First-principles data

Within r²SCAN, Ag$_{2}$PtBa [R3m] (remark: metallic, and in good metals electrons carry most of the heat) is found to have a ratio of bulk modulus to shear modulus of 2.60, a longitudinal speed of sound of 3.01 km s⁻¹, a shear wave velocity of 1.52 km s⁻¹, a Debye sound velocity v$_{D}$ of 1.70 km s⁻¹, a Debye temperature of 172 K and a minimum lattice thermal conductivity of 0.38 W/(m K).